Computed values

optB86b-vdW gives IrSbAs (110) [P2$_1$/c, no. 14] (8.5 Å film) an E$_{vac}$ − E$_F$ of 4.71 eV.

r2SCAN gives Hf$_4$Co$_7$Si$_6$ [Im$\bar{3}$m, no. 229] a total spin magnetic moment with spin-orbit coupling of 0.77 μB per formula unit.

r2SCAN predicts that ordered Ag$_2$Te$_{0.75}$Se$_{0.25}$ [P1, no. 1] has a nearest-neighbour bond length d(Ag–Se) of 2.64 Å and a nearest-neighbour bond length d(Ag–Te) of 2.75 Å.

r2SCAN predicts that Ba3P4O13 [P1] has an energy above the ground-state hull of 2 meV per atom, a cohesive energy of the solid of 5.72 eV per atom and a ρ$_{calc}$ of 4.05 g/cm3. In the lab, Ba3P4O13 (phase not stated) shows a density of 4.1 g/cm³ (Eu-doped).

HSE06 gives ZrSi$_2$O$_6$ [C2/c, no. 15] (temperature: 300) a largest principal value of the lattice thermal conductivity tensor at 300 K (HSE06, phonon BTE) of 3.47 W/m·K, a HSE06-BTE average κ$_{lat}$ at 300 K with no isotope scattering of 3.34 W/m·K, a HSE06-BTE ratio of four-phonon to total scattering for heat-conducting modes at T = 300 K of 21.0 %, a phonon mean free path at 50% cumulative lattice thermal conductivity at 300 K (BTE, HSE06) of 37.5 nm, a κ$_L$ along a at 300 K (HSE06, BTE) of 3.18 W/m·K and a BTE-calculated LTC along the b axis at 300 K using HSE06 of 3.47 W/m·K.

r2SCAN predicts that YThPt6 [P4/mmm] has an Y 4d contribution to N(E$_F$) in states per eV per Y atom of 0.15, a Th 6d contribution to N(E$_F$) in states per eV per Th atom of 0.15, a Th 5f contribution to N(E$_F$) in states per eV per Th atom of 0.046 and a Pt 5d contribution to N(E$_F$) in states per eV per Pt atom of 0.36.

r2SCAN+rVV10 predicts that Hg$_4$MnTe$_5$ [I$\bar{4}$, no. 82] has an energy above the ground-state hull of 9 meV per atom, a cohesive energy of the solid of 2.13 eV per atom, a ρ$_{calc}$ of 7.33 g/cm3 and a spin-orbit-corrected formation energy per atom of -0.245 eV per atom.

r2SCAN+rVV10 gives TlThBr$_5$ [Immm, no. 71] a ΔH$_f$ of -1.56 eV per atom.

HSE06 gives Ta2Ru [I4/mmm] a minimum optical phonon frequency ω$_{min}$ at the Γ point (imaginary modes negative) of 154.2 cm-1.

r2SCAN+rVV10 predicts that InSn$_2$S$_4$ [Cmmm, no. 65] has a ħω_p,a of 3.63 eV, an intraband plasma frequency for b-axis polarisation of 4.16 eV, a plasma frequency along the c axis of 3.74 eV and a free-carrier plasma frequency along the direction where it is highest of 4.16 eV.

r2SCAN gives BaCa$_2$AgF$_8$ [P$\bar{1}$, no. 2] a V$_{zz}$(Ca) of 1.48 ×10²¹ V/m², a quadrupole asymmetry parameter for calcium of 0.84, a magnitude of e²qQ/h at the Ca site of 1.46 MHz and a highest Ca NQR frequency of 0.290 MHz.

r2SCAN+U predicts that CoSnF$_4$ [P$\bar{1}$, no. 2] has a modulus of elasticity in shear of 27.8 GPa, an elastic modulus (E) of 64.7 GPa, a Poisson ratio of 0.17, a ρ$_{calc}$ of 5.08 g/cm3, an inverse volume compressibility of 30.1 GPa and an elastic anisotropy (universal index) of 0.76.

SOGGA gives CrPtF$_6$ [P$\bar{1}$, no. 2] (spins ferromagnetic) a max. atomic spin moment m$_s$ of 2.542 μ_B.

r2SCAN+rVV10 gives the Cu$_2$CdSnS$_4$(001)/BaSnO$_3$(100) interface a work per unit area to separate the interface into two free surfaces of 0.823 J/m², a smallest cross-interface atomic separation of 2.02 Å and a dipole potential step across the interface of -0.325 eV.

r2SCAN gives SrWO2N [P1] a Drude plasma energy ħΩ_p of 2.88 eV, an rms band velocity at the Fermi level of 5.20 ×10⁵ m/s, a λ × ρ$_0$ of 33.4 ×10⁻¹⁶ Ω m², a smallest principal plasma frequency of 1.76 eV, a maximum plasma frequency of 3.99 eV and a ρλ product along the best axis of 18.8 ×10⁻¹⁶ Ω m².

r2SCAN predicts that a random solid solution of LuNb$_x$Ta$_{1-x}$O$_4$ (x = 0.9) [C2/c, no. 15] has a volume of 11.8 A^3/atom.